DFT results

Compound & Symmetry & Method & Result \\
\hline
Al5 Mg2 Pt3 & Cmc2₁, orthorhombic & r2SCAN & resistivity times mean free path along worst axis 28.8 ×10⁻¹⁶ Ω m² \\
Cr1 Ir1 Se4 & P2₁/c, monoclinic & r2SCAN & resistivity times mean free path along worst axis 37.8 ×10⁻¹⁶ Ω m²; spin polarisation of current -34 % \\
Al3 Pd1 Ta2 & P6₃/mmc, hexagonal & r2SCAN & resistivity times mean free path along worst axis 36.6 ×10⁻¹⁶ Ω m² \\
Cu2 Se4 Ta1 & P4̄2m, tetragonal & r2SCAN+rVV10 & resistivity times mean free path along worst axis 42.5 ×10⁻¹⁶ Ω m²; spin polarisation of current -38 % \\
Mg3Pt2Ge2 & Pbcm & r2SCAN & resistivity times mean free path along worst axis 46.9 ×10⁻¹⁶ Ω m² \\
Fe1 Pt6 W1 & C2/m, monoclinic & r2SCAN & resistivity times mean free path along worst axis 15.4 ×10⁻¹⁶ Ω m²; spin polarisation of current 4 % \\
N3 Y2 Zr2 & C2/m, monoclinic & r2SCAN & resistivity times mean free path along worst axis 32.5 ×10⁻¹⁶ Ω m² \\
Ca2 Mg1 Ni2 & Immm, orthorhombic & r2SCAN & resistivity times mean free path along worst axis 20.9 ×10⁻¹⁶ Ω m² \\